| formula | space group | case | theory | remark | result |
|---|---|---|---|---|---|
| KTlHfTe3 | P21/m | - | r2SCAN+rVV10 | - | energy above hull 0.0 meV/atom; cohesive energy 3.84 eV/atom; density 6.64 g/cm³; formation energy with spin-orbit coupling -0.903 eV/atom |
| Ca2NCl | R-3m | at 300 K | r²SCAN | - | frequency below which heat is carried in 100 nm grains (50%) 125 cm-1; frequency below which heat is carried in 100 nm grains (90%) 244 cm-1 |
| ZnIrSbO6 | P42nm | 121Sb Mössbauer spectrum | r²SCAN | - | isomer shift against InSb (Sb) 6.72 mm/s; quadrupole coupling (Sb) -3.13 mm/s; field gradient Vzz (Sb) 7.14 ×10²¹ V/m²; field gradient's asymmetry (Sb) 0.40 |
| Be2SnGeAs4 | I-4 | electrons | HSE06+SOC | - | Seebeck coefficient at 300 K (doping 1e+18 per cm³) -446 μV/K; Seebeck coefficient at 300 K (doping 1e+19 per cm³) -257 μV/K; Seebeck coefficient at 300 K (doping 1e+20 per cm³) -113 μV/K; Seebeck coefficient at 300 K (doping 1e+21 per cm³) -43 μV/K |
| K2PbHfTe4 | P2/m | - | r²SCAN | - | lowest optical phonon at the zone centre (negative if imaginary) 37.45 cm⁻¹ |
| alpha-Bi2O2(SeO3) | - | Pb_Bi, 4c site at fractional coordinates (0.38, 0.25, 0.47), growth optimized for forming this defect | r2SCAN+rVV10 with HSE06 band edges | further charges may be stable | formation energy with Fermi level in mid gap -0.04 eV |
| CuScHfSe4 | Imma | Hf on Sc's site | r2SCAN with HSE06 band edges | further charges may be stable | transition level above valence band (+1/0) 0.58 eV; transition level below conduction band (+1/0) 0.01 eV |
| Au5NiAs | P4/mmm | - | r²SCAN | - | volume 17.7 Å³/atom |
| Zr3Ti4NiSi8 | Pm | neutral V_Ti (7-fold site), calculated in a cell of 32 atoms | r²SCAN | - | density of states within about 0.4 eV of the Fermi level 0.493 states/eV per atom |
| Au6AlSi | Pmn21 | - | r²SCAN | - | density 14.53 g/cm³; energy above competing phases 47 meV/atom; cohesive energy 3.69 eV/atom; states at Fermi level 0.30 per eV per atom |
| C2H6CsNO4S2 | P21/c | - | r2SCAN+rVV10 | - | electrons per atom (filled shells, Cs 5p) 6.0; band centre from the valence band top (filled shells, Cs 5p) -5.54 eV; electrons per atom (filled shells, C 2p) 3.5; band centre from the valence band top (filled shells, C 2p) -4.19 eV; electrons per atom (filled shells, O 2p) 4.9; band centre from the valence band top (filled shells, O 2p) -2.42 eV |
| ScHfN2 | R-3m | - | r²SCAN | - | formation energy -2.11 eV/atom |
| KNa2ZnF6 | P21/c | - | r²SCAN | - | electrons per atom (filled shells, K 3p) 6.0; band centre from the Fermi level (filled shells, K 3p) -10.15 eV; electrons per atom (filled shells, Zn 3d) 9.6; band centre from the Fermi level (filled shells, Zn 3d) -4.84 eV; electrons per atom (filled shells, F 2p) 5.7; band centre from the Fermi level (filled shells, F 2p) -1.81 eV |
| Ba2Mg6Ga3 | P-62m | - | r²SCAN | - | absorption of a small sphere in water (400 to 700 nm) 19 μm²/μm³; absorption of a small sphere in water (700 to 1350 nm) 6.9 μm²/μm³ |
| Li2RbPSe2S2 | Fmm2 | - | GGA-PBEsol | - | volume 23.4 Å³/atom |
| Sr2Cu4GeP3 | P-4m2 | - | r²SCAN | - | interband ε2 (0.5 eV) 75; interband ε2 (0.75 eV) 33; interband ε2 (1 eV) 25; interband ε2 (1.25 eV) 16; interband ε2 (1.5 eV) 8.6; interband ε2 (2 eV) 5.9 |
| chalcopyrite BeGeN2 | - | N_Ge | r2SCAN with HSE06 band edges | - | unpaired electrons (charge +1) 0.00; unpaired electrons (charge 0) 1; unpaired electrons (charge -1) 0.00; unpaired electrons (charge -2) 1 |
| La2Ni16Cu | R3m | - | r²SCAN | - | magnetic moment 0.41 μB/atom |
| (10-10) HfFe6Ge6-type GdMn6Ge6 surface | - | - | r²SCAN | - | surface energy 1.31 J/m2 |
| Cs2SiTeS2 | C2/m | - | r2SCAN+rVV10 | - | volume 37.5 Å³/atom |
| MnFe5Tl4 | P4/mmm | - | HISS | doubtful: it relaxed to a cell whose proportions differ from the given one's by over 8% | magnetic moment 1.98 μB/atom |
| MgAl2S4 (magnesium thioaluminate) | R-3m | - | r2SCAN and r2SCAN+rVV10 | - | electronic permittivity 4.48; ionic permittivity 3.22; refractive index 2.12; birefringence 0.053; reflectance below the gap 0.128; electronic polarisability 18.4 Å³ per formula unit |
| Zr2TiN3 | I4/mmm | - | r²SCAN | - | plasma frequency 6.84 eV; rms Fermi velocity 7.29 ×10⁵ m/s; resistivity times mean free path 8.06 ×10⁻¹⁶ Ω m²; lowest plasma frequency 4.59 eV; highest plasma frequency 7.72 eV; resistivity times mean free path along best axis 6.60 ×10⁻¹⁶ Ω m² |
| Sc4SiAsSe2 | P2/m | - | r²SCAN | - | nearest neighbours (Sc–Si) 2.66 Å; nearest neighbours (Sc–As) 2.70 Å; nearest neighbours (Sc–Se) 2.78 Å |